Formula  Symmetry  Theory  Result
rhombohedral CoRuSb2Si2  No. 160  GGA-PBEsol  volume of the unit cell (hexagonal axes, Z = 3) 308.3 Å³
orthorhombic Mn3Si (manganese silicide)  No. 25  r²SCAN  unit cell volume (Z = 1) 51.84 Å³
rhombohedral CrO3Sb  No. 160  r2SCAN+U  unit cell volume (hexagonal axes, Z = 3) 187.8 Å³
rhombohedral TaRh3 intermetallic  No. 166  r²SCAN  unit-cell volume (hexagonal axes) 173.0 Å³; number of formula units Z 3
cubic HfPdZn2 intermetallic  No. 216  r²SCAN  cell volume V (Z = 4) 251.9 Å³; volume per atom 15.74 Å³
PmAu2Bi  Fm-3m  r²SCAN  cell volume 379.4 Å³; number of formula units Z 4
triclinic CuHfLiNd3O28S4Te4  No. 1  r2SCAN+U  unit cell volume 594.3 Å³; number of formula units Z 1
La4As3S  Cmmm  r2SCAN+rVV10  unit cell volume (16 atoms) 454.2 Å³
tetragonal KAgH2 (potassium silver hydride)  No. 140  r2SCAN+rVV10  volume of the conventional unit cell 262.7 Å³; number of atoms in the cell 16; volume per atom 16.42 Å³
B2 AlRu  -  LAK  volume of the conventional unit cell 27.11 Å³; number of atoms in the cell 2; volume per atom 13.55 Å³
tetragonal Y4Ag3 intermetallic  No. 139  r²SCAN  cell volume V (Z = 2) 357.0 Å³
WMoS2Te2  P-6m2  rev-vdW-DF2  conventional cell volume 127.8 Å³; number of formula units Z 1
YO3  Cmcm  SG4  unit-cell volume 179.6 Å³; number of formula units Z 4
Zr  Fm-3m  HSE06  cell volume V 93.47 Å³; number of atoms in the cell 4
rhombohedral AlAsInP  No. 160  GGA-PBEsol  conventional cell volume (hexagonal axes) 288.9 Å³; number of formula units Z 3
Cu2Al2SeTe3  C2  r²SCAN  unit cell volume 413.9 Å³; number of atoms in the cell 16
Ni3Be2  R-3m  GGA-PBEsol  unit cell volume (hexagonal axes, Z = 6) 271.8 Å³
cubic HfAuCu4 intermetallic  No. 216  r2SCAN-L  unit-cell volume 333.2 Å³; number of atoms in the cell 24
Hf4S5Se3  Cm  GGA-PBE  volume of the unit cell (24 atoms) 580.3 Å³
tetragonal As4GeMo3  No. 118  r2SCAN+rVV10  volume of the unit cell (Z = 4) 512.0 Å³
trigonal FePtPd2 intermetallic  No. 156  SevenNet-l3i5 (machine-learned potential)  unit-cell volume (4 atoms) 58.50 Å³
tetragonal WRuCu2 intermetallic  No. 139  LDA  volume of the conventional unit cell 101.8 Å³; number of formula units Z 2
tetragonal PtPd2Au intermetallic  No. 123  WC  conventional cell volume 61.84 Å³; number of atoms in the cell 4; volume per atom 15.46 Å³
monoclinic Ga2NP  No. 8  HSE06  unit cell volume 247.8 Å³; number of formula units Z 4